r²SCAN gives Mg migration by the vacancy mechanism in GaP (space group F-43m) (zinc-blende, on Ga's site, paired with a vacancy of Ga, charge -4) (remark: The guest and the vacancy have formal charges of one sign, so they may repel, and be kept together only by the definition; In r2SCAN a form with the empty site further from the guest, or the host further rearranged, lies up to 0.3 eV below the lowest compact form; The r2SCAN search in 216 sites also met a path whose top is at only about 1.8 eV) an E$_{mig}$ for 3D diffusion of 2.13 eV and a highest transition state energy for dopant hopping of 0.95 eV.